Computed values

r2SCAN+rVV10 predicts that K3Lu(AsO4)2 in P-3m1, trigonal has a unit cell volume of 213.2 Å³ and a number of formula units Z of 1.
PET-OMat-S (machine-learned potential) predicts that rock-salt CaSe in Fm-3m, cubic has a cell volume of 212.6 Å³ and a number of atoms in the cell of 8.
PET-OMAD-S (machine-learned potential) gives Bi2Sb2S3Te3 in Cm a conventional cell volume of 576.2 Å³, a number of atoms in the cell of 20 and a volume per atom of 28.81 Å³.
r2SCAN+rVV10 predicts that IrBeB in P4/nmm has a volume of the conventional unit cell of 57.24 Å³ and a number of formula units Z of 2.
r2SCAN+rVV10 gives K2MgHgCl6 in Fm-3m, cubic a conventional cell volume of 1054 Å³, a number of formula units Z of 4 and a volume per atom of 26.35 Å³.
r2SCAN predicts that Pb2BeS3 in Immm has a cell volume V (12 atoms) of 262.0 Å³ and a volume per atom of 21.83 Å³.
r2SCAN predicts that HfZr3Ti4Ge4 in Amm2, orthorhombic has a volume of the conventional unit cell of 431.5 Å³, a number of formula units Z of 2 and a volume per atom of 17.98 Å³.
PET-OMAD-S (machine-learned potential) gives Nb3VAu2 in P1, triclinic a unit-cell volume of 98.92 Å³ and a number of atoms in the cell of 6.
r2SCAN gives Pd3Ni7 in C2/m, monoclinic a unit-cell volume (Z = 2) of 240.0 Å³.
r2SCAN predicts that BaAg2SiSe4 in I222, orthorhombic has a conventional cell volume of 423.8 Å³ and a number of formula units Z of 2.
PET-OMAD-S (machine-learned potential) predicts that ordered Mg0.5Cd0.5Se in R-3m, rhombohedral has a unit cell volume (hexagonal axes, 12 atoms) of 256.4 Å³.
MACE-MPA-0 (machine-learned potential) gives Cs4AuCl3 in Pm-3m a unit cell volume of 356.9 Å³ and a number of atoms in the cell of 8.
r2SCAN+U+rVV10 gives Cu3SiO4 in Cccm, orthorhombic a volume of the conventional unit cell of 395.2 Å³, a number of atoms in the cell of 32 and a volume per atom of 12.35 Å³.
r2SCAN gives Hf6PdAs2 in P-62m, hexagonal a conventional cell volume of 174.4 Å³ and a number of formula units Z of 1.
PBEsol gives Zr2WRh in P4/mmm, tetragonal a volume of the unit cell of 70.79 Å³ and a number of formula units Z of 1.
r2SCAN gives L12 TiPd3 a conventional cell volume of 59.41 Å³ and a number of atoms in the cell of 4.